Computed values

1. Zr2Be2I (P-6m2), face: (0 0 1): r2SCAN meta-GGA proportion of the equilibrium crystal habit covered by {0001} faces 55 %
2. Y2CF2 (P-3m1, no. 164), face: (0 0 1): r2SCAN meta-GGA proportion of the equilibrium crystal habit covered by {0001} faces 54 %